We ran r²SCAN+rVV10 on In2AsP [I-42d] and found that its crystal density is 5.21 g/cm^3, its signed distance to the hull of all other phases (positive above) is 2 meV/atom and its cohesive energy is 3.33 eV atom⁻¹. When hexagonal Ag1 In1 Y1 [P-6m2] is calculated with r²SCAN, the ρλ product along the least favorable axis is 20.3 ×10⁻¹⁶ Ω m². When monoclinic Ge1 Ir2 P2 Si1 [Pm] (1/1 superlattice) is calculated with PBEsol, the cell volume per atom is 15 Å3/atom. We ran r²SCAN on a neutral Li monovacancy in orthorhombic Ge4 La3 Li4 [Immm] (under lithium-rich conditions) and found that its unrelaxed defect formation energy is 1.74 eV. When a S dopant on an O site in triclinic C6H6N4O3Pb [P-1] (chemical potentials from equilibrium with the compound's decomposition products, position 2i, (x, y, z) = (0.19, 0.34, 0.51)) is calculated with r²SCAN+rVV10 with HSE06 band edges (remark: further charges may be stable), the energy of formation for net charge +1 with the electron chemical potential at the VBM is 0.86 eV and the energy of formation for net charge 0 with the electron chemical potential at the VBM is 1.57 eV. When a (100)-oriented tetragonal Ge1 Sb1 V1 surface [P4/nmm] (film thickness 9.0 Å) is calculated with PBEsol, the specific surface energy is 1.5 J m⁻². When Ag2ScInS4 [I-4] is calculated with r²SCAN (remark: signs depend on the cell's orientation), the piezoelectric charge coefficient d14 is 17.5 pC/N, the piezoelectric charge coefficient d15 is -0.7 pC/N, the piezoelectric charge coefficient d31 is -0.8 pC/N and the piezoelectric charge coefficient d36 is 11.4 pC/N. When orthorhombic As1 Ca2 Mg1 Sb1 [Cmc21] (at 2 GPa) is calculated with PBEsol, the computed band gap is 0.9 eV.